DFT results

crystal, space group, functional, field gradient Vzz (Na) [×10²¹ V/m²], field gradient's asymmetry (Na), quadrupole coupling size (Na) [MHz], highest NQR line (Na) [MHz], field gradient Vzz (Mn) [×10²¹ V/m²], field gradient's asymmetry (Mn)
monoclinic NH₄NaMnP₂O₇·3H₂O, No. 9, r2SCAN+U, -0.64, 0.62, 1.62, 0.861, -2.34, 0.90